Formula; Symmetry; Method; Result
tetragonal LaPdZnPb2; I-4m2; r2SCAN+SOC; "unit cell volume 246.4 Å³; number of formula units Z 2"
tetragonal Ag4TeSe; P4mm; r2SCAN+D3(BJ); "unit-cell volume 149.2 Å³; number of formula units Z 1; volume per atom 24.87 Å³"
Ga3PO7; R3m; PET-OMat-S (machine-learned potential); volume of the conventional unit cell (hexagonal axes, Z = 3) 380.1 Å³
tetragonal Li5AgBi2; P-4m2; GGA-PBE; unit-cell volume (Z = 1) 155.9 Å³
trigonal Li2BeO2; P-3m1; r2SCAN+rVV10; "volume of the conventional unit cell (5 atoms) 34.60 Å³; volume per atom 6.920 Å³"
rhombohedral NaLi5Sn2; R3m; r²SCAN; "volume of the unit cell (hexagonal axes) 934.6 Å³; number of atoms in the cell 48"
trigonal KSrTaO4; P3m1; HSE06; unit cell volume (14 atoms) 259.7 Å³
hexagonal NbMnSi; P-62m; r2SCAN+rVV10; "cell volume 128.4 Å³; number of formula units Z 3"
monoclinic Ti2ZrC; C2/m; HSE06; cell volume (8 atoms) 124.0 Å³
tetragonal La2AgZn2; P4/mbm; r²SCAN; cell volume V (Z = 2) 244.0 Å³
hexagonal Hf2HgN; P6_3/mmc; GGA-PBEsol; cell volume (8 atoms) 129.8 Å³
monoclinic MgZn2PBr3; Pm; r²SCAN; cell volume V (7 atoms) 190.4 Å³